First-principles data

r2SCAN+U gives BiCr8TiSn7As7O48 [C2] a volume of the unit cell (144 atoms) of 1508 Å³.
r²SCAN gives LaRhGe [Pnma] a volume of the unit cell of 268.1 Å³ and a number of formula units Z of 4.
r2SCAN+U gives MgGaCrO4 [P4_122] a volume of the unit cell of 283.1 Å³ and a number of formula units Z of 4.
MACE-MPA-0+D3(BJ) (machine-learned potential) predicts that CdHgSe2 [P3m1] has a volume of the unit cell of 117.3 Å³ and a number of formula units Z of 1.